Computed values

Q: What does DFT (r2SCAN) give for TiSnO₄ (Pbca)?
A: The bulk modulus is 201 GPa.

Task: estimate the MACE-MPA-0 (machine-learned potential) result for ScPdLiAl (I4̄m2).
Answer: bulk modulus 82 GPa

Q: What does DFT-PBEsol give for C15 PuNi₂ (Fd3̄m) (remark: doubtful: the cell is unstable against strain in DFT)?
A: The bulk modulus is 151 GPa.

Task: estimate the r²SCAN+rVV10 result for LiCl (P63mc).
Answer: bulk modulus 28 GPa
Measurements on LiCl (NaCl structure, Fm-3m) find a bulk modulus of 29.7 GPa (298 K, adiabatic).

Q: What does DFT (r2SCAN) give for CaCdCu₄O₆ (Pmm2)?
A: The bulk modulus is 80 GPa.

Task: estimate the DFT-PBEsol result for KFeTa₂O₆ (Fm3̄m) (remark: not the ground state).
Answer: bulk modulus 213 GPa

Task: estimate the r²SCAN+U result for TiVO3 (R-3).
Answer: bulk modulus 190 GPa

Q: What does r²SCAN+U give for InWOF₂ (P4/mmm)?
A: The bulk modulus is 114 GPa.